{"formula": "I6KMnSb", "sg": "P312, No. 149", "case": "(11-20) face, 3.8 Å thick layer", "xc": "r2SCAN", "remark": "doubtful: a label or description may not fit the structure that was computed", "surface electron affinity [eV]": 4.57}